Formula  Symmetry  Method  Result
magnesium cadmium oxide (MgCd$_6$O$_7$)  #12  LDA  volume of the unit cell (28 atoms) 339.7 Å³
intermetallic WMoRu$_5$Ag  #38  r²SCAN  unit cell volume (Z = 2) 230.0 Å³